Simulation summary

monoclinic HfO2 (No. 14), defect pair of an oxygen monovacancy and niobium on the hafnium site / r²SCAN / lowest energy found relative to the nearest pair (charge +3, 4.87 Å apart) -0.09 eV / lowest energy found relative to the nearest pair (charge +3, 4.98 Å apart) -0.08 eV